Computed values

formula, space group, theory, "abs. cross section per particle volume (small sphere in water, 400–700 nm) [μm²/μm³]", "abs. cross section per particle volume (small sphere in water, 700–1350 nm) [μm²/μm³]"
IrPt2Sn4, "R-3m, No. 166", r²SCAN, 14, 6.2